First-principles data

[r2SCAN] Ti8C3N3S2 [P-3m1]: reflectance (450 nm) = 40 %, reflectance (550 nm) = 48 %, reflectance (633 nm) = 62 %, reflectance (650 nm) = 63 %
[LDA] Cr2Ti [Fd-3m]: lowest optical phonon at the zone centre (negative if imaginary) = 237.6 cm⁻¹
[r2SCAN] Ni2HfCe [Amm2]: density = 10.17 g/cm³, energy above competing phases = 116 meV/atom, cohesive energy = 5.24 eV/atom, states at Fermi level = 0.80 per eV per atom
[r2SCAN+U] Cr2PtMnO8 [Cmmm]: energy of formation = -1.67 eV per atom
[r2SCAN+rVV10] C18H11F [P21]: field gradient Vzz (F) = 27.4 ×10²¹ V/m², field gradient's asymmetry (F) = 0.19
[r2SCAN + SOC] BiInSeS2 [P21/m], holes (remark: The undoped crystal's own electrons and holes change the coefficient by 10 μV/K or more up to 10¹⁸ per cm³ at 900 K, and the second set's often at heavier doping and lower temperature too. Those values hang on the gap, and on giving electrons and holes the same relaxation time. r2SCAN usually makes a gap too narrow. HSE06 gives these bands a gap of 1.35 eV): Seebeck coefficient at 300 K (doping 1e+18 per cm³) = 686 μV/K, Seebeck coefficient at 300 K (doping 1e+19 per cm³) = 488 μV/K, Seebeck coefficient at 300 K (doping 1e+20 per cm³) = 292 μV/K, Seebeck coefficient at 300 K (doping 1e+21 per cm³) = 107 μV/K
[r2SCAN] TiW7 [Im-3m], at 300 K: median free path (heat carriers) = 160 nm, median speed (heat carriers) = 2.7 km/s, median lifetime (heat carriers) = 56 ps
[r2SCAN] ZnRb2Ge2O6 [C2221]: distance to the next valence band = 0.00 eV
[HSE06] LiNbO3-type TiMgO3 [R3c], Ti 2p3/2 level: binding energy from the valence band top = 454.86 eV
[r2SCAN+rVV10] TeSe5 [C2]: bulk modulus = 22 GPa
[r2SCAN+rVV10] Bi2Ca [Cmcm], (021) face: surface energy = 0.59 J/m²
[r2SCAN] B4C [Cm]: isotropic shear modulus = 213 GPa, isotropic Young's modulus = 496 GPa, isotropic Poisson's ratio = 0.163 [measured: B4C (R-3m): shear modulus 188 GPa (ceramic, hot pressed), Young's modulus 450 GPa, Poisson's ratio 0.17 (298 K)]
[r2SCAN+rVV10] Hg2SbBr [Pmma]: nearest neighbours (Hg–Sb) = 2.69 Å, nearest neighbours (Hg–Br) = 2.74 Å
[r2SCAN] CuCa3Si3 [C2/m]: volume = 21.4 Å³ per atom
[r2SCAN] CaBi2B4O10 [P-1]: nearest neighbours (B–O) = 1.33 Å, nearest neighbours (Bi–O) = 2.10 Å, nearest neighbours (Ca–O) = 2.37 Å
[r2SCAN+rVV10] CsMnP [P4/nmm], at 300 K: median speed (heat carriers along the best direction) = 1.3 km/s, median lifetime (heat carriers along the best direction) = 17 ps
[r2SCAN+rVV10] BaSb2F12 [P-1]: nearest neighbours (Sb–F) = 1.85 Å, nearest neighbours (Ba–F) = 2.76 Å
[SCAN] Rb3RhO4 [I4/mmm] (remark: doubtful: it includes the strain energy of another functional's geometry): energy of formation = -1.20 eV per atom
[r2SCAN] Sn3Pb3SeS5 [Cm], (100) biaxial strain, ε = +0.75%: calculated smallest direct gap = 1.036 eV
[SCAN] HfSn2S6 [P-31m], sheet, 3 layers: surface ionization energy = 7.10 eV
[r2SCAN] PtPdNiSc [Pmmm]: volume = 14.7 Å³ per atom
[HSE06] TaTcIrAl [P-43m]: density of states within about 0.4 eV of the Fermi level = 0.120 states/eV per atom
[LC-ωPBE] InGaAl4P2As4 [Cm], +3% biaxial strain in the (100) plane: calculated smallest direct gap = 6.518 eV
[r2SCAN] Ni4Si [I4/m], (110) face, t_film = 15.3 Å: surface energy = 2.66 J/m²
[PBEsol + SOC] Au2HfIn [Fm-3m]: superconducting temperature at other mu star (0.10) = 0.85 K, superconducting temperature at other mu star (0.16) = 0.26 K
[HSE06] GaN, complex formed by interstitial F and Ga-site Be (remark: Be_Ga–F_i(+1) can rearrange into a lower defect; Be_Ga–F_i can rearrange into a lower defect; F_i can rearrange into a lower defect): binding energy (positive if they attract) (Be_Ga(0) + F_i(+1) → Be_Ga–F_i(+1)) = 1.55 eV
[r2SCAN] D03 CoFe3 [Fm-3m]: bulk modulus = 202 GPa
[HSE06] ZnHgRbF6 [C2/m]: sizes of the largest moments within atomic spheres (Hg) = 0.28 μB, sizes of the largest moments within atomic spheres (F) = 0.18 μB
[r2SCAN] Cr4BaS7 [P21/c]: elastic constant (C46) = -2.4 GPa
[r2SCAN] FeTi [Pm-3m], partner: Cu(001), face: (2 1 1): work of adhesion to Cu(001) by r2SCAN = 3.38 J/m², wetting ratio with Cu(001) by r2SCAN = 0.969, energy of the interface with Cu(001) by r2SCAN = 1.56 J/m²
[r2SCAN] CaTcO4Br [C2/m]: calculated band gap = 1.99 eV
[r2SCAN] TbB2C2 [P4/mbm]: bulk modulus = 188 GPa